DFT results

Calculations on F-43m BeTe(110) on Fm-3m MgO(100), fit 2 with r2SCAN+rVV10 with HSE06 band edges yield a valence band offset ΔEv (positive if lower in MgO) of 0.981 eV and a conduction band offset ΔEc (positive if lower in MgO) of -3.33 eV.